Computed values

DFT (PBEsol) run on Lu2AgHg (space group Fm-3m) finished: ρ_calc = 12.25 g cm⁻³, energy above the lowest-energy combination of other phases = 1 meV/atom, density of states at the Fermi level = 0.68 per eV per atom
MACE-MPA-0 (machine-learned potential) run on Pb2Sn2SeTe3 (space group R3m), +1% biaxial strain in the (0001) plane, other dimensions held finished: lowest optical-branch frequency at the BZ center (negative for an imaginary mode) = 21.49 cm^-1
r2SCAN meta-GGA run on monoclinic O7Si2SrZr (space group C2, no. 5) finished: energy above hull (E_hull) = 30 meV/atom, E_coh per atom = 6.66 eV/atom, ρ_calc = 4.06 g cm⁻³
HSE06 hybrid DFT run on In40O60 glass (at.%), C interstitial defect (C_i) (remark: this method failed its lab check; a learned potential made the glass; often metastable) finished: standard deviation of the thermodynamic transition level ε(+4/+2) with respect to the VBM, over sites = 0.23 eV